Simulation summary

Q: What does TM give for Ca2Cu3AlSn4 [P-4m2, #115] (at the lattice parameters of Ca2Cu3AlGe4)?
A: The mean density of states in a window of roughly ±0.2 eV centred on E_F is 0.198 states/eV per atom.

Task: estimate the PBEsol result for TiNbRu3Al [Amm2, #38].
Answer: mean density of states in a window of roughly ±0.2 eV centred on E_F 0.205 states/eV per atom, polycrystalline shear modulus in the Voigt-Reuss-Hill approximation 120.2 GPa, Hill Young's modulus E_H 309.1 GPa, Poisson's ratio from the Hill-averaged bulk and shear moduli 0.285, polycrystalline longitudinal elastic wave velocity v_l 6.627 km s⁻¹ and polycrystalline transverse sound velocity 3.631 km s⁻¹

Q: What does r2SCAN+rVV10 give for the CaRhZn (010) surface [Pnma, #62] (13.1 Å thick film)?
A: The mean density of states in a window of roughly ±0.2 eV centred on E_F is 0.409 states/eV per atom.

Q: What does r2SCAN give for Mg2Y2HgAu3 [I4mm]?
A: The mean density of states in a window of roughly ±0.2 eV centred on E_F is 0.473 states/eV per atom.